Calculated properties

With r2SCAN+rVV10, we obtain for Rb3La2PrTe6 (C2/m) a volume of 40.1 Å³ per atom.

Calculations on CaHgGe (P63mc) with r2SCAN yield a mean Bader charge (Ca) of 1.40 e, a mean Bader charge (Hg) of -0.72 e and a mean Bader charge (Ge) of -0.69 e.

Calculations on Sc<sub>2</sub>AuGa (P4/mmm, No. 123) with r2SCAN yield a permittivity at 633 nm (ε1) of 2.5 and a permittivity at 633 nm (ε2) of 14.

With r2SCAN, we obtain for ThIrSi3 (I4mm) an energy of formation of -0.86 eV per atom.

With r2SCAN+rVV10, we obtain for Sr<sub>6</sub>RhIr (Amm2, No. 38) an interband ε2 (0.5 eV) of 34, an interband ε2 (0.75 eV) of 28, an interband ε2 (1 eV) of 22, an interband ε2 (1.25 eV) of 18, an interband ε2 (1.5 eV) of 16 and an interband ε2 (2 eV) of 12.

Calculations on HfMnP (Pnma, No. 62) with r2SCAN yield an energy of formation of -1.04 eV per atom.

With r2SCAN, we obtain for CoSn4Bi (C2/c) a field gradient Vzz (Co) of 0.92 ×10²¹ V/m², a field gradient's asymmetry (Co) of 0.51, a quadrupole coupling size (Co) of 9.34 MHz, a highest NQR line (Co) of 1.95 MHz, a field gradient Vzz (Bi) of 31.8 ×10²¹ V/m² and a field gradient's asymmetry (Bi) of 0.40.

Calculations on BaGe<sub>2</sub>As<sub>2</sub> (P4<sub>2</sub>mc, No. 105) with r2SCAN with spin–orbit coupling (remark: The undoped crystal's own electrons and holes change the coefficient by 10 μV/K or more up to 10¹⁸ per cm³ at 600 K and up to 10¹⁹ at 900 K, and the second set's often at heavier doping and lower temperature too. Those values hang on the gap, and on giving electrons and holes the same relaxation time. r2SCAN usually makes a gap too narrow. HSE06 gives these bands a gap of 0.69 eV) yield a undoped Seebeck coefficient (a, 300 K) of -111 μV/K, a undoped Seebeck coefficient (a, 600 K) of -89 μV/K, a undoped Seebeck coefficient (a, 900 K) of -74 μV/K, a undoped Seebeck coefficient (c, 300 K) of 154 μV/K, a undoped Seebeck coefficient (c, 600 K) of 117 μV/K and a undoped Seebeck coefficient (c, 900 K) of 112 μV/K.